(02-21) Ba2MgIrO6 surface [No. 166]; r2SCAN (remark: may be polar); surface energy 1.10 J/m2
lead metaantimonate [No. 162], n-type conduction; r2SCAN + SOC; highest power factor over relaxation time (300 K) 2.7 ×10¹⁰ W/(m K² s); highest power factor over relaxation time (600 K) 7.2 ×10¹⁰ W/(m K² s); highest power factor over relaxation time (900 K) 13 ×10¹⁰ W/(m K² s)
HfZrFeIr [No. 216], 193Ir Mössbauer spectrum; r2SCAN; isomer shift against Ir metal (Ir) 2.12 mm/s; quadrupole splitting (Ir) 0.00 mm/s
YNiMnZn [No. 160]; MS2; net moment 0.93 μB/atom
hexagonal BaNiO3(11-20) deposited on cubic RbCl(100); r2SCAN+rVV10; work of separation 0.656 J/m²; shortest distance across 2.77 Å; interface dipole 0.917 eV
C10H14Cl4N4Zn [No. 15]; r2SCAN+rVV10; mean electron mass 6.40 m_e
In2B3AsSb4 [No. 160]; r2SCAN; density of states within about 0.2 eV of the Fermi level 0.143 states/eV per atom
Ca2NiN2 [No. 12], +0.5% [010] uniaxial strain; vdW-DF3-opt1; density of states within about 0.2 eV of the Fermi level 0.364 states/eV per atom